r2SCAN predicts that NaMnVF6 (P42nm, No. 102) has a volume of the conventional unit cell of 228.1 Å³ and a number of atoms in the cell of 18.
r2SCAN predicts that Y3AgO (P4/mbm, No. 127) has a volume of the conventional unit cell (10 atoms) of 212.9 Å³ and a volume per atom of 21.29 Å³.